Simulation summary

Calculations on Fe$_{3}$IrP$_{2}$ (Pmc2$_{1}$, #26) with r2SCAN meta-GGA yield a stiffness matrix element C$_{44}$ of 79.0 GPa, a stiffness matrix element C$_{55}$ of 118 GPa and a stiffness matrix element C$_{66}$ of 90.0 GPa.

Calculations on Ni$_{3}$P$_{2}$ (C2/m, #12) with r2SCAN meta-GGA yield a stiffness matrix element C$_{46}$ of -9.1 GPa.